Simulation summary

SrPr2Al2O7 [I4/mmm]
functional: r2SCAN
remark: 4f levels left out
energy above the convex hull: 0.0 meV per atom
theoretical density: 6.25 g cm⁻³

zirconium nitride fluoride [No. 166]
functional: r2SCAN
energy above the convex hull: 40 meV per atom
cohesive energy E$_c$: 6.58 eV atom⁻¹
theoretical density: 5.83 g cm⁻³

Sr6Te3SeS2 [C2/m]
functional: r2SCAN+rVV10
energy above the convex hull: 35 meV per atom
cohesive energy E$_c$: 4.55 eV atom⁻¹
theoretical density: 4.49 g cm⁻³
heat of formation with spin-orbit effects included: -2.208 eV atom⁻¹

wurtz-kesterite Ag$_2$FeSiS$_4$
functional: r2SCAN
energy above the convex hull: 6 meV per atom
cohesive energy E$_c$: 3.86 eV atom⁻¹
theoretical density: 4.26 g cm⁻³
lab value: Ag2FeSiS4 (monoclinic): density = 4.242 g/cm³ (single crystal, calculated from X-ray cell)

C$_{14}$H$_{14}$CdN$_2$O$_5$S$_2$ [No. 15]
functional: r2SCAN+rVV10
energy above the convex hull: 204 meV per atom
cohesive energy E$_c$: 4.85 eV atom⁻¹
theoretical density: 1.96 g cm⁻³

C$_{15}$H$_7$FO$_2$ [No. 2]
functional: r2SCAN+rVV10
energy above the convex hull: 262 meV per atom
cohesive energy E$_c$: 5.71 eV atom⁻¹
theoretical density: 1.59 g cm⁻³

strontium selenite [No. 14]
functional: r2SCAN
energy above the convex hull: 5 meV per atom
cohesive energy E$_c$: 4.62 eV atom⁻¹
theoretical density: 4.45 g cm⁻³

Na$_2$PbUCl$_8$ [No. 10]
functional: r2SCAN+U
energy above the convex hull: 39 meV per atom
theoretical density: 3.59 g cm⁻³

Tl$_2$PuCl$_6$ [No. 14]
functional: r2SCAN+U
energy above the convex hull: 0.0 meV per atom
theoretical density: 4.93 g cm⁻³

CsBCl$_4$ [No. 137]
functional: r2SCAN+rVV10
energy above the convex hull: 7 meV per atom
cohesive energy E$_c$: 3.70 eV atom⁻¹
theoretical density: 2.70 g cm⁻³

NaTl$_2$AgI$_4$ [No. 10]
functional: r2SCAN+rVV10
energy above the convex hull: 44 meV per atom
cohesive energy E$_c$: 2.62 eV atom⁻¹
theoretical density: 6.13 g cm⁻³
heat of formation with spin-orbit effects included: -0.718 eV atom⁻¹

Ca$_2$RhVO$_6$ [No. 14]
functional: r2SCAN
energy above the convex hull: 62 meV per atom
cohesive energy E$_c$: 5.65 eV atom⁻¹
theoretical density: 5.03 g cm⁻³

BiTaO4 [P-1]
functional: r2SCAN
energy above the convex hull: 9 meV per atom
cohesive energy E$_c$: 6.02 eV atom⁻¹
theoretical density: 9.22 g cm⁻³
heat of formation with spin-orbit effects included: -2.332 eV atom⁻¹
lab value: BiTaO4 (phase not stated): density = 9.149 g/cm³ (from XRD lattice parameters)

KEuBr3 [Cmcm]
functional: r2SCAN+rVV10
energy above the convex hull: 25 meV per atom
cohesive energy E$_c$: 3.74 eV atom⁻¹
theoretical density: 4.24 g cm⁻³

C$_3$H$_5$KN$_2$O$_5$ [No. 58]
functional: r2SCAN+rVV10
energy above the convex hull: 56 meV per atom
cohesive energy E$_c$: 4.72 eV atom⁻¹
theoretical density: 1.97 g cm⁻³

CsRb$_2$PuCl$_5$ [No. 71]
functional: r2SCAN+U
energy above the convex hull: 34 meV per atom
theoretical density: 3.54 g cm⁻³